- GeBiSb3Te7 (P3m1): rVV10 conventional cell volume 402.2 Å³, number of atoms in the cell 12
- AsPTa2 (R3m, rhombohedral): PBEsol unit cell volume (hexagonal axes) 196.8 Å³, number of formula units Z 3
- CoInAl4 (Pm): MACE-MPA-0 (machine-learned potential) volume of the unit cell (6 atoms) 103.9 Å³
- CdPd10Zn (C2/m, monoclinic): PBEsol unit cell volume 353.6 Å³, number of atoms in the cell 24
- WV3Se4Te4 (P3m1): rVV10 unit cell volume (12 atoms) 285.6 Å³, volume per atom 23.80 Å³
- Br4HgLi2 (Fmm2, orthorhombic): r2SCAN volume of the unit cell (28 atoms) 819.4 Å³, volume per atom 29.27 Å³
- AgGaGeSe4 (I-4): r2SCAN cell volume V 357.0 Å³, number of atoms in the cell 14
- FeInIrS5 (P2/m, monoclinic): r2SCAN+rVV10 cell volume V 614.4 Å³, number of formula units Z 4
- Li2CN2 (P42/mnm): r2SCAN conventional cell volume 106.9 Å³, number of atoms in the cell 10
- SrY2PdO6 (P21/c): r2SCAN volume of the unit cell 273.4 Å³, number of atoms in the cell 20, volume per atom 13.67 Å³
- AlBi2InSe5 (R3m, rhombohedral): optB86b-vdW unit cell volume (hexagonal axes, 27 atoms) 757.4 Å³
- Li4Mn3O16P4Sn (Pm, monoclinic): r2SCAN+U conventional cell volume 319.2 Å³, number of atoms in the cell 28